Simulation summary

- LaIBr2 (Cmc2_1): CHGNet 0.3.0+D3(BJ) (machine-learned potential) (remark: doubtful: it relaxed to a cell whose proportions differ from the given one's by over 8%) lowest Γ-point phonon frequency excluding acoustic modes (imaginary reported as negative) 31.88 cm-1
- hcp Fe, strained +1.5% in shear between [0001] and [1-100]: HSE06 lowest Γ-point phonon frequency excluding acoustic modes (imaginary reported as negative) 253.3 cm-1
- Zn2GeO4 (Cmmm): rigid-ion Morse (force field) lowest Γ-point phonon frequency excluding acoustic modes (imaginary reported as negative) 109.0 cm-1
- Ga3AlN2P2 (Cm), ε_[010] = +1.5%, uniaxial: PBEsol lowest Γ-point phonon frequency excluding acoustic modes (imaginary reported as negative) 78.62 cm-1
- V3In (Pm-3n): r²SCAN lowest Γ-point phonon frequency excluding acoustic modes (imaginary reported as negative) 74.03 cm-1
- ScGaAl (P4/nmm): MACE-MPA-0 (machine-learned potential) lowest Γ-point phonon frequency excluding acoustic modes (imaginary reported as negative) 78.94 cm-1
- V2PdCu (P4/mmm): HSE06 lowest Γ-point phonon frequency excluding acoustic modes (imaginary reported as negative) 128.8 cm-1
- SrLi2GeS2Se2 (C2), +1% (001) biaxial strain: PBEsol lowest Γ-point phonon frequency excluding acoustic modes (imaginary reported as negative) 81.10 cm-1, orientationally averaged electronic relative permittivity ε_r,∞ 5.653, polarization-averaged long-wavelength refractive index 2.378
- Ba2CaRuO6 (I4/m): MACE-MPA-0 (machine-learned potential) (remark: not the ground state) lowest Γ-point phonon frequency excluding acoustic modes (imaginary reported as negative) 13.69 cm-1
- CaMg2Ag2 (I4/mmm): HSE06 lowest Γ-point phonon frequency excluding acoustic modes (imaginary reported as negative) 78.44 cm-1
- BiSbTe3 (P2/m), at 1 GPa: optB88-vdW lowest Γ-point phonon frequency excluding acoustic modes (imaginary reported as negative) 33.18 cm-1
- BaSnHgO2Cl2 (Cm), at the lattice parameters of SnPbHgO2Cl2: PBEsol lowest Γ-point phonon frequency excluding acoustic modes (imaginary reported as negative) 64.74 cm-1, orientationally averaged electronic relative permittivity ε_r,∞ 4.856, polarization-averaged long-wavelength refractive index 2.204
- L12 Pd3Sn, +1.5% (111) biaxial strain: LDA lowest Γ-point phonon frequency excluding acoustic modes (imaginary reported as negative) 106.3 cm-1
- In6AlAs6Sb (R3m): PET-MAD-S 1.6 (machine-learned potential) lowest Γ-point phonon frequency excluding acoustic modes (imaginary reported as negative) 24.01 cm-1
- GaAl2BAs4 (P3m1): PET-MAD-S 1.6 (machine-learned potential) lowest Γ-point phonon frequency excluding acoustic modes (imaginary reported as negative) 62.04 cm-1, average κ_L at 300 K 26.54 W/mK, phonon thermal conductivity perpendicular to the c-axis at 300 K 28.69 W/mK, lattice contribution to the c-axis thermal conductivity at 300 K 22.24 W/mK, direction-averaged lattice contribution to the thermal conductivity at 300 K with every element isotopically pure 26.84 W/mK
- Heusler ScCu2In, +1% (001) biaxial strain: r²SCAN lowest Γ-point phonon frequency excluding acoustic modes (imaginary reported as negative) 111.4 cm-1